Simulation summary

Compound & Symmetry & Method & Result \\
\hline
γ-lithium nitride & - & r2SCAN & unit cell volume 122.2 Å³; number of atoms in the cell 16; volume per atom 7.640 Å³ \\
GaCoZnSc & F$\bar{4}$3m, #216 & LAK & unit cell volume 239.4 Å³; number of atoms in the cell 16 \\
Ta$_2$Hf & P$\bar{6}$m2, #187 & MACE-MPA-0 (machine-learned potential) & cell volume V 58.22 Å³; number of atoms in the cell 3; volume per atom 19.41 Å³ \\
Mg$_2$Ba$_8$Li$_6$NF$_{23}$ & Immm, #71 & r2SCAN & unit cell volume 1045 Å³; number of atoms in the cell 80 \\
NiNa$_2$F$_6$ & Fm$\bar{3}$m, #225 & CHGNet 0.3.0 (machine-learned potential) & conventional cell volume (36 atoms) 444.1 Å³ \\
LaCuTeS & P21/c & r²SCANh & cell volume V 379.7 Å³; number of atoms in the cell 16 \\
Cr$_{13}$Lu$_3$B$_2$ & P6/mmm, #191 & PBE & unit cell volume 244.4 Å³; number of formula units Z 1 \\
SnCs$_6$O & C2/m, #12 & r2SCAN & volume of the unit cell 1977 Å³; number of formula units Z 4; volume per atom 61.79 Å³ \\
GaZnTi & P$\bar{6}$m2, #187 & PET-OMat-S (machine-learned potential) & unit cell volume 46.52 Å³; number of atoms in the cell 3; volume per atom 15.51 Å³ \\
Ti$_5$Ca$_2$O$_{12}$ & P$\bar{1}$, #2 & r2SCAN & unit cell volume 240.0 Å³; number of formula units Z 1 \\
boron sulfide & I2$_1$3, #199 & r2SCAN & conventional cell volume 4005 Å³; number of formula units Z 12 \\
Ba$_4$SiP & P4/mmm, #123 & PBEsol & cell volume (6 atoms) 227.5 Å³ \\
Sn$_2$CSi$_2$ & R3m, #160 & PW91 & unit cell volume (hexagonal axes) 672.9 Å³; number of formula units Z 6; volume per atom 22.43 Å³ \\
Pd$_4$Ni$_5$ & I4/mmm, #139 & r2SCAN & volume of the conventional unit cell 227.7 Å³; number of atoms in the cell 18 \\
AlTa$_2$Ti & P4/mmm, #123 & PET-OMAD-S (machine-learned potential) & volume of the unit cell (Z = 1) 67.07 Å³ \\
Ta2WN3 & Amm2 & PBEsol & cell volume 125.1 Å³; number of formula units Z 2 \\
Mg6AgGa2 & P-62m & PET-OMat-S (machine-learned potential) & unit cell volume 181.4 Å³; number of atoms in the cell 9; volume per atom 20.16 Å³ \\
MgK$_2$H$_2$F$_2$ & I4/mmm, #139 & PBEsol & volume of the unit cell (Z = 2) 215.5 Å³; volume per atom 15.39 Å³ \\
SnCu$_2$Cl$_6$ & R$\bar{3}$, #148 & PET-OMat-S+D3(BJ) (machine-learned potential) & unit-cell volume (hexagonal axes, Z = 3) 614.0 Å³ \\
Ti$_2$VHfO$_8$ & Cmm2, #35 & PBEsol & unit-cell volume 258.7 Å³; number of atoms in the cell 24 \\
CoAg & P$\bar{6}$m2, #187 & r2SCAN & cell volume V 28.77 Å³; number of formula units Z 1; volume per atom 14.38 Å³ \\
Sc$_8$CTe$_4$S$_3$ & R$\bar{3}$m, #166 & r2SCAN & unit cell volume (hexagonal axes, Z = 3) 990.7 Å³ \\
ZrSiCSn & R3m, #160 & rev-vdW-DF2 & unit cell volume (hexagonal axes, Z = 3) 210.9 Å³ \\
VNiNaO$_4$ & P4$_1$22, #91 & r2SCAN & cell volume V 299.6 Å³; number of formula units Z 4 \\